Calculated properties

Al₇Sr₂ [P3̄m1] by r2SCAN → states at the Fermi level 0.42 per eV per atom
CuInTeS [I212121] by HSE06 + spin-orbit coupling → undoped conductivity over relaxation time (a, 600 K) 0.0026 ×10¹⁸ per Ω m s, undoped conductivity over relaxation time (a, 900 K) 0.050 ×10¹⁸ per Ω m s, undoped conductivity over relaxation time (b, 600 K) 0.0024 ×10¹⁸ per Ω m s, undoped conductivity over relaxation time (b, 900 K) 0.049 ×10¹⁸ per Ω m s, undoped conductivity over relaxation time (c, 600 K) 0.0021 ×10¹⁸ per Ω m s, undoped conductivity over relaxation time (c, 900 K) 0.044 ×10¹⁸ per Ω m s
B₄Cs₂GeS₉ [C2] by r²SCAN+rVV10 → hole mass (at 19° from the normal to the ab plane) 1.5 m_e, hole mass (along b) 3.0 m_e, hole mass (at 19° from a) 4.8 m_e
Cl₆CsNiY [P312] by r²SCAN+U+rVV10 → effective density of valence states at 300 K 5e+20 per cm³, distance to the next valence band of its spin 0.00 eV, distance to the valence top of the other spin 0.28 eV